Calculated properties

Ba2Pr3As4Br [R-3m], temperature: 300 by Boltzmann equation in r2SCAN+rVV10 -> r2SCAN+vdW average phonon linewidth-to-frequency ratio at 300 K 0.8 %, r2SCAN BTE coherent share of κ_lat at 300 K 3.12 %